Within r²SCAN, a (0 2 1)-oriented BiZn8In7Al8O32 surface (space group C2/m) is found to have a surface ionization energy of 5.80 eV.
B5AlP5As (space group P3m1) (-1.5% uniaxial deformation along [11-20]) was studied in GFN1-xTB (tight binding), where its average volume per atom equals 13.5 A^3/atom.
Within r²SCAN, Sc2NbRu5Si2 (space group P4/mbm) (remark: metallic, and in good metals electrons carry most of the heat) is found to have a Pugh's ratio B/G of 1.99, a compressional wave velocity of 6.60 km s⁻¹, a S-wave velocity V_S of 3.62 km s⁻¹, an average sound speed v_avg of 4.04 km s⁻¹, a Θ_D of 485 K and a glass limit of κ_lat of 1.3 W/mK.
Within HSE, Ce incorporated on the Ca sublattice (Ce_{Ca}) in CaAl2SiO6 (space group Cc) (remark: further charges may be stable) is found to have a transition level ε(1+/2+) measured from the VBM of 1.49 eV, a transition level ε(1+/2+) measured down from the CBM of 5.15 eV, a transition level ε(0/1+) measured from the VBM of 6.03 eV and a donor ionization energy (0/1+) of 0.62 eV.
Within r²SCAN, Er2P3N7 (space group P-421m) (remark: 4f levels left out) is found to have an energy above the ground-state hull of 0.0 meV/atom and a mass per unit volume of 6.54 g cm⁻³.
Ba5Ga2Se8 (space group Cmce) was studied in r2SCAN+rVV10, where its shear modulus equals 20.7 GPa, its modulus of elasticity equals 52.3 GPa, its Poisson's ratio (μ) equals 0.26, its mass per unit volume equals 5.40 g cm⁻³, its bulk modulus of elasticity equals 36.8 GPa and its universal elastic anisotropy (A_U) equals 0.17.
Within r2SCAN+rVV10, HgGa2Br8 (space group C2/m) is found to have an effective mass of electrons of 0.85 m_e.
Holes in WMo2Se6 (space group P3m1) was studied in r2SCAN + spin-orbit coupling (remark: The undoped crystal's own electrons and holes change the coefficient by 10 μV/K or more up to 10¹⁸ per cm³ at 900 K, and the second set's often at heavier doping and lower temperature too. Those values hang on the gap, and on giving electrons and holes the same relaxation time. r2SCAN usually makes a gap too narrow. HSE06 gives these bands a gap of 1.30 eV), where its S at carrier concentration 1e+18 cm⁻³ and T = 900 K equals 477 uV/K, its S at carrier concentration 1e+19 cm⁻³ and T = 900 K equals 437 uV/K, its S at carrier concentration 1e+20 cm⁻³ and T = 900 K equals 248 uV/K and its S at carrier concentration 1e+21 cm⁻³ and T = 900 K equals 107 uV/K.
An O vacancy defect (Vac_{O}) in Sr2SmSbO6 (space group P21/c) (Wyckoff position 4e at (0.18, 0.03, 0.27)) was studied in HSE (remark: further charges may be stable; 4f levels left out), where its transition level ε(0/2+) measured from the VBM equals 2.86 eV and its transition level ε(0/2+) measured down from the CBM equals 2.77 eV.
W3Pt2N (space group P4132) was studied in r²SCAN, where its ω_p equals 1.47 eV, its v_F,rms equals 2.40 ×10⁵ m/s and its ρ_0λ product equals 58.8 ×10⁻¹⁶ Ω m².
F (space group I4/m) was studied in r2SCAN+rVV10, where its average volume per atom equals 14.8 A^3/atom.
YHfPd4Al2 (space group P-6m2) was studied in PBEsol + spin-orbit coupling, where its intraband plasma frequency Ω_p equals 4.6 eV, its root-mean-square Fermi velocity equals 0.49 ×10⁶ m/s, its density of states at the Fermi level for both spins equals 0.59 per eV per atom, its λ_e-ph equals 0.36, its transport e-ph coupling strength (λ_tr) equals 0.38 and its λ_tr-weighted median phonon energy equals 15 meV.
Within LDA+U, Cr substituting for V in Li3VOF5 (space group P1) (1 in 4) is found to have a net spin magnetic moment per cell of 5 μB and a maximum local spin moment of 2.033 μB.
Within r2SCAN+rVV10, SrYCuTe2S (space group Cmcm) is found to have a principal EFG component V_zz at the S site of 5.54 ×10²¹ V/m², an electric field gradient asymmetry η at the sulfur nucleus of 0.46, an absolute value of the nuclear quadrupole coupling constant of sulfur of 9.30 MHz and a highest S NQR frequency of 4.81 MHz.
Within r2SCAN+rVV10, La3Sb (space group Pm-3m) is found to have a La 5d PDOS at E_F (states/eV/La atom) of 1.17, a La 4f PDOS at E_F (states/eV/La atom) of 0.14, a Sb 5s PDOS at E_F (states/eV/Sb atom) of 0.009 and a Sb 5p PDOS at E_F (states/eV/Sb atom) of 0.16.
Within HISS, Ag13In3 (space group Amm2) (+2% uniaxial deformation along [100]) is found to have a calculated band gap E_g of 0.00 eV.